{"compound": "rhombohedral AgMoBr6", "space_group": "R-3, #148", "method": "r2SCAN+U+rVV10", "unit cell volume (hexagonal axes, 24 atoms) [Å³]": 640.8, "volume per atom [Å³]": 26.70}
{"compound": "tetragonal ThMnOsGe2", "space_group": "I-4m2, #119", "method": "DFT-r2SCAN", "unit cell volume (Z = 2) [Å³]": 183.2}
{"compound": "orthorhombic Na2CaMgSb2", "space_group": "Pmc21, #26", "method": "r2SCAN+rVV10", "unit cell volume (Z = 2) [Å³]": 330.6}
{"compound": "monoclinic Ga5AlAs6", "space_group": "Cm, #8", "method": "DFT-PBE", "unit cell volume (24 atoms) [Å³]": 569.5, "volume per atom [Å³]": 23.73}